GeSi3 (P3m1); PBE; cell volume V: 84.78 Å³; number of formula units Z: 1
C$_3$Hf$_4$Sn$_2$ (P$\bar{3}$m1, no. 164); r2SCAN; conventional cell volume (Z = 1): 144.3 Å³
AsO$_6$PbSb (P312, no. 149); SevenNet-l3i5 (machine-learned potential); volume of the unit cell (Z = 1): 128.4 Å³
Hf$_3$O$_8$Zr (P1, no. 1); PET-MAD-S 1.6 (machine-learned potential); cell volume (12 atoms): 139.6 Å³